First-principles data

When NbO2Cl (P21/m) is calculated with optB86b-vdW, the density is 3.61 g/cm³ and the energy above competing phases is 17 meV/atom.